First-principles data

YScPd2 (P4/mmm)
functional: PBEsol+DMFT
electronic specific heat coefficient: 5.896 mJ/(mol K²)

TaVC2 (tantalum vanadium carbide) (No. 59)
functional: PBEsol+DMFT
electronic specific heat coefficient: 5.204 mJ/(mol K²)

intermetallic W2Co5Ir5 (No. 47), 1/1 SL
functional: PBEsol+DMFT
electronic specific heat coefficient: 43.87 mJ/(mol K²)

intermetallic Ta3Mo (No. 11), (010) surface, 9.2 Å thick film
functional: PBEsol+DMFT
electronic specific heat coefficient: 8.588 mJ/(mol K²)